HoNi4Cd in F-43m by r²SCAN → non-4f contribution to the total magnetic moment 0.60 μB per formula unit, magnetization μ₀M without 4f moments 0.084 T, percentage spin polarisation at E$_{F}$ without 4f moments -24